Calculated properties

compound; symmetry; functional; result
TaNb3N4; Cm; r2SCAN; "volume of the unit cell 173.7 Å³; number of formula units Z 2"
TiSnSe; P3m1; PBEsol; unit-cell volume (3 atoms) 60.98 Å³
In2AlSb2As; P3m1; r2SCAN; "cell volume V (12 atoms) 372.0 Å³; volume per atom 31.00 Å³"
LiHfIrGe; F-43m; PET-MAD-S 1.6 (machine-learned potential); "volume of the unit cell 243.7 Å³; number of formula units Z 4"
BaSr2MgAg2; I4mm; PET-MAD-S 1.6 (machine-learned potential); unit cell volume (24 atoms) 795.5 Å³
Y2MgGa2; P4/mbm; r2SCAN; "unit cell volume 233.3 Å³; number of formula units Z 2"
SrNiSi; P4/nmm; HSE06; "conventional cell volume (Z = 2) 142.9 Å³; volume per atom 23.82 Å³"
LiPt; Cmcm; r2SCAN; unit cell volume (Z = 4) 120.2 Å³
InAl5As4Bi2; P3m1; SOGGA; "unit cell volume 314.0 Å³; number of formula units Z 1"
V3PdCu3Zn; P4mm; revPBE; "cell volume V 108.7 Å³; number of atoms in the cell 8"
Sn2Te3; R-3m; r2SCAN; cell volume (hexagonal axes, Z = 3) 491.7 Å³
Ca2CuZn2Sb3; P63/mmc; HSE06; "volume of the unit cell 399.4 Å³; number of atoms in the cell 16"
BaCaSn; P6_3/mmc; r2SCAN; cell volume (Z = 2) 223.7 Å³
BaSrHfFePN2H; P4/nmm; r2SCAN; "unit-cell volume 278.4 Å³; number of atoms in the cell 16"
Ta3Au5; P4/mmm; SevenNet-0 (machine-learned potential); "conventional cell volume 142.3 Å³; number of atoms in the cell 8; volume per atom 17.78 Å³"
Cd3SeTe2; P-3m1; r2SCAN; unit cell volume (Z = 1) 158.3 Å³